crystal  symmetry  theory  result
Sr-Mg-Ir compound SrMgIr  P4/nmm  r²SCAN+rVV10  conventional cell volume (Z = 2) 138.1 Å³; volume per atom 23.01 Å³
ZnNdAsO  R-3m  r2SCAN  conventional cell volume (hexagonal axes, 24 atoms) 450.0 Å³
ZrSi4C5  P3m1  SCAN  conventional cell volume (Z = 1) 114.3 Å³; volume per atom 11.43 Å³
Ir-Co compound Ir2Co3  I4/mmm  PET-OMat-S (machine-learned potential)  conventional cell volume 124.6 Å³; number of atoms in the cell 10
Cs2GeAs2  Ibam  r²SCAN+rVV10  conventional cell volume (Z = 4) 724.0 Å³
LiCeU2Se4 (lithium cerium uranium selenide)  P2/m  r2SCAN  conventional cell volume (Z = 1) 205.0 Å³
Y7NBr12  R-3  r²SCAN+rVV10  conventional cell volume (hexagonal axes, Z = 3) 1645 Å³
BaHfH6 (barium hafnium hydride)  C2/m  PET-OMAD-S (machine-learned potential)  conventional cell volume (16 atoms) 149.7 Å³
Ni-Cu-Ag-In compound NiCu4Ag2In2  C2/m  PBEsol  conventional cell volume 259.7 Å³; number of formula units Z 2
FeCuC2O6  R-3  r²SCAN+rVV10  conventional cell volume (hexagonal axes) 278.6 Å³; number of formula units Z 3
Hg3Cd3Se2S4  Cm  r2SCAN  conventional cell volume (Z = 2) 644.2 Å³
Te3Se5  Pm-3m  WC  conventional cell volume 201.2 Å³; number of formula units Z 1